Simulation summary

intermetallic Co<sub>3</sub>Cu [Pmmn]
functional: hybrid DFT (HSE06)
magnetic moment per atom: 1.50 μB per atom

barium yttrium titanium oxide (Ba<sub>2</sub>YTi<sub>3</sub>O<sub>8</sub>) [P4/mmm]
functional: r2SCAN+U
magnetic moment per atom: 0.00 μB per atom

Fe2 Ni1 O6 Si1 [C2/m]
functional: hybrid DFT (HSE06)
magnetic moment per atom: 0.00 μB per atom

Zn2MnS3 [Cc]
functional: DFT (r2SCAN)
magnetic moment per atom: 0.00 μB per atom

intermetallic MnMoIr<sub>6</sub> [P-6m2], superlattice period 1 + 1
functional: DFT (PBEsol)
magnetic moment per atom: 0.28 μB per atom

copper magnesium oxide (Cu<sub>2</sub>Mg<sub>7</sub>O<sub>9</sub>) [P-1]
functional: DFT (r2SCAN)
magnetic moment per atom: 0.00 μB per atom

Ag2MgSnTe4 [I-42m]
functional: DFT (r2SCAN)
magnetic moment per atom: 0.00 μB per atom

intermetallic CrAu<sub>4</sub> [I4/m]
functional: DFT (r2SCAN)
magnetic moment per atom: 0.00 μB per atom

strontium manganese chloride (SrMnCl<sub>4</sub>) [P2/m], up-up-down magnetic order
functional: hybrid DFT (HSE06)
magnetic moment per atom: 0.28 μB per atom

intermetallic Eu<sub>2</sub>Pt<sub>7</sub> [P6<sub>3</sub>/mmc]
functional: DFT (r2SCAN)
magnetic moment per atom: 1.49 μB per atom

intermetallic La<sub>2</sub>NiZn [Fm-3m], in the Y<sub>2</sub>NiZn lattice
functional: BLYP
magnetic moment per atom: 0.00 μB per atom

potassium barium bismuth oxide (KBa<sub>2</sub>Bi<sub>3</sub>O<sub>9</sub>) [P-3m1]
functional: DFT (r2SCAN)
magnetic moment per atom: 0.00 μB per atom